Calculated properties

| crystal | space group | functional | result |
|---|---|---|---|
| cubic GaP | - | GFN1-xTB (tight binding) | cell volume V (8 atoms) 180.2 Å³ |
| Zn3(PO4)2 | R-3m | DFT-PBEsol | conventional cell volume (hexagonal axes) 386.9 Å³; number of formula units Z 3; volume per atom 9.920 Å³ |
| carlinite (STl2) | - | r2SCAN+D3 | cell volume V (hexagonal axes, Z = 27) 2371 Å³ |
| B6CaCo12 | R-3m, #166 | DFT-r2SCAN | conventional cell volume (hexagonal axes, 57 atoms) 560.9 Å³ |